Task: estimate the HSE06 result for HfV$_{3}$P$_{2}$ in I4mm (+1.5% equibiaxial strain in (110)).
Answer: electronic density of states near the Fermi level (within about 0.2 eV) 0.489 states/eV per atom, strain energy per atom 9.249 meV/atom and mean in-plane normal stress in the tension-positive convention 6.937 GPa